When TiWNiAl5 [P2] is calculated with PET-OMat-S (machine-learned potential), the unit cell volume (Z = 1) is 118.1 Å³. When Ru₅Ir [P6̄m2, no. 187] is calculated with PET-MAD-S 1.6 (machine-learned potential), the volume of the conventional unit cell is 81.94 Å³ and the number of formula units Z is 1. When LiOH·H₂O [C2/m, no. 12] is calculated with rev-vdW-DF2, the unit cell volume (24 atoms) is 183.1 Å³. We ran PBEsol on HfMgN₂ [P3m1, no. 156] and found that its unit cell volume (Z = 1) is 49.43 Å³. We ran PBEsol on AlCu₂Mg [Fm3̄m, no. 225] and found that its volume of the unit cell is 219.7 Å³ and its number of atoms in the cell is 16. When α-WB [I4₁/amd, no. 141] is calculated with PBEsol, the volume of the conventional unit cell is 164.5 Å³ and the number of formula units Z is 8. We ran r2SCAN on Be₂Ni₄KAs₂ [P4/mmm, no. 123] and found that its volume of the unit cell (9 atoms) is 132.0 Å³. When K2NiF4-type CoK₂F₄ is calculated with PBEsol, the unit cell volume (14 atoms) is 211.4 Å³. When ThP [Fm-3m] is calculated with r2SCAN, the unit-cell volume is 202.2 Å³ and the number of formula units Z is 4. We ran PBE on S [P3₁21, no. 152] (remark: doubtful) and found that its cell volume V (3 atoms) is 102.1 Å³ and its volume per atom is 34.04 Å³. When Co₆WTi [Fm3̄m, no. 225] is calculated with r2SCAN, the cell volume is 363.2 Å³ and the number of atoms in the cell is 32. When spinel Cr₂NiO₄ [Fd3̄m, no. 227] is calculated with PBE+U, the cell volume (Z = 8) is 600.9 Å³ and the volume per atom is 10.73 Å³. When NiCl2 [P21/c] is calculated with rVV10 (remark: doubtful: it relaxed to a cell whose proportions differ from the given one's by over 8%), the unit-cell volume (6 atoms) is 123.7 Å³ and the volume per atom is 20.62 Å³. We ran rev-vdW-DF2 on tetragonal Fe2B [I4/mcm] and found that its cell volume (12 atoms) is 106.1 Å³ and its volume per atom is 8.840 Å³. When Zr₄SiC₃ [P6₃/mmc, no. 194] is calculated with r2SCAN, the cell volume V (16 atoms) is 234.9 Å³. When D019 Ir₃W is calculated with r2SCAN+rVV10, the cell volume is 114.7 Å³ and the number of atoms in the cell is 8. We ran MACE-MPA-0 (machine-learned potential) on Bi₃LaO₈ [Cm, no. 8] and found that its conventional cell volume is 371.5 Å³ and its number of formula units Z is 2. When InPd₆Y₂ [P3̄m1, no. 164] is calculated with HSE06, the unit cell volume (9 atoms) is 169.7 Å³. We ran PBEsol on HgCaKSb [P4̄3m, no. 215] and found that its unit cell volume (Z = 4) is 482.0 Å³. When MgPb₃S₂Se₂ [R3m, no. 160] is calculated with PBEsol, the unit cell volume (hexagonal axes, 24 atoms) is 599.8 Å³ and the volume per atom is 24.99 Å³. We ran PBE on HfGeO4 [P-4m2] and found that its unit cell volume (Z = 1) is 65.34 Å³. We ran PET-OMat-S (machine-learned potential) on rock-salt PbTe [Fm-3m] and found that its cell volume V (Z = 4) is 283.9 Å³. When Pd8Cu2S [Immm] is calculated with r2SCAN, the cell volume V is 321.2 Å³ and the number of formula units Z is 2. We ran r2SCAN+rVV10 on Th₂LiCs₃S₆ [C2/m, no. 12] and found that its volume of the unit cell is 729.4 Å³, its number of atoms in the cell is 24 and its volume per atom is 30.39 Å³.